Calculated properties

| crystal | space group | case | functional | remark | result |
|---|---|---|---|---|---|
| VCrPt₄ | No. 47 | - | DFT (PBEsol) | - | energy of formation -0.39 eV/atom |
| Ni₄AlSi | No. 12 | - | r2SCAN meta-GGA | - | interband ε2 (3 eV) 8.0; interband ε2 (5 eV) 7.2 |
| Fr₃Cu₃Sb₂ | No. 166 | - | r2SCAN+rVV10 | - | energy above hull 112 meV/atom; density 6.48 g/cm³; formation energy with spin-orbit coupling -0.231 eV/atom |
| Sc₄Ni₂CuAg | No. 166 | - | r2SCAN meta-GGA | - | bulk modulus 104 GPa |
| SrCaLa₃AlO₈ | No. 38 | - | HSE06 hybrid DFT | - | volume 14.2 Å³/atom |
| BiSb3Se6 | Pmc21 | - | r2SCAN+rVV10 | - | shear modulus 13 GPa; Young's modulus 34 GPa |
| CaPtP₂O₇ | No. 74 | - | r2SCAN meta-GGA | - | mean longitudinal polar phonon 45 meV |
| monoclinic gallium oxide | - | indium-lithium pair (InGa–LiGa) | HSE06 hybrid DFT | - | binding energy (positive if they attract) (Fermi level at mid-gap) 0.00 eV; binding energy (positive if they attract) (Fermi level at the conduction band's bottom) 0.00 eV; binding energy (positive if they attract) (between neutral defects) 0.10 eV |
| NaCa6Mn7Te14 | P-3 | double counting: fixed, bands: r2scan, kelvin: 600 | r2SCAN+DMFT at 600 K with a fixed double counting | - | magnetic ions' share of the states at the poorer edge of the gap by DMFT, taken as 0 if there is no gap or a wide band sets it 0.00 %; mean lasting moment of the Mn atoms by DMFT 4.51 μB |
| ottemannite tin sesquisulfide | - | - | r2SCAN+rVV10 | - | bulk modulus 30 GPa |
| SrLaAgSi₃ | No. 69 | - | r2SCAN meta-GGA | - | highest phonon energy 55 meV |
| In₃O₃N | No. 166 | - | r2SCAN meta-GGA | - | electrons per atom (filled shells, N 2p) 4.2; band centre from the valence band top (filled shells, N 2p) -1.74 eV |
| MoNi₅ | No. 216 | vanadium incorporated on the molybdenum sublattice, 25% V | HSE06 hybrid DFT | - | density of states within about 0.4 eV of the Fermi level 0.575 states/eV per atom |
| rhombohedral B4C | R-3m | at 600 K | r2SCAN meta-GGA | - | frequency below which heat is carried in 100 nm grains (50%) 272 cm-1; frequency below which heat is carried in 100 nm grains (90%) 554 cm-1 |
| Ba₆TeSe₂S₃ | No. 12 | holes | HSE06+SOC | - | Seebeck coefficient at 600 K (doping 1e+18 per cm³) 565 μV/K; Seebeck coefficient at 600 K (doping 1e+19 per cm³) 368 μV/K; Seebeck coefficient at 600 K (doping 1e+20 per cm³) 178 μV/K; Seebeck coefficient at 600 K (doping 1e+21 per cm³) 54 μV/K |
| ordered CdSn₀.₅Ge₀.₅As₂ | No. 82 | holes | r2SCAN+SOC | The undoped crystal's own electrons and holes change the coefficient by 10 μV/K or more up to 10¹⁸ per cm³ at 300 K, up to 10¹⁹ at 600 K and up to 10²⁰ at 900 K, and the second set's often at heavier doping and lower temperature too. Those values, of which some even have their sign reversed, hang on the gap, and on giving electrons and holes the same relaxation time. r2SCAN usually makes a gap too narrow. HSE06 gives these bands a gap of 0.39 eV | highest power factor over relaxation time (300 K) 7.5 ×10¹⁰ W/(m K² s); highest power factor over relaxation time (600 K) 27 ×10¹⁰ W/(m K² s); highest power factor over relaxation time (900 K) 49 ×10¹⁰ W/(m K² s) |